Compound, Symmetry, System, Theory, Coefficient of the T-linear term in the electronic heat capacity [mJ/(mol K²)]
LaFe2Si, R-3m, "(11-20) surface, 4.0 Å film", PBEsol+DMFT, 136.04
Ca2V2N3, C2/m, -, PBEsol+DMFT, 6.419
ZrNbFe2P2, Pmn2_1, under +4.5% shear between [001] and [010], PBEsol+DMFT, 10.398
V4Ru8GaSi3, Pmmm, -, PBEsol+DMFT, 34.29
HfV2SSe5, P3m1, -, PBEsol+DMFT, 54.162
CaNbB4, P6/mmm, -, PBEsol+DMFT, 4.974
ZrTiW2Si2, P4mm, -, PBEsol+DMFT, 9.990
La2PdGa, P4/mmm, -, PBEsol+DMFT, 5.944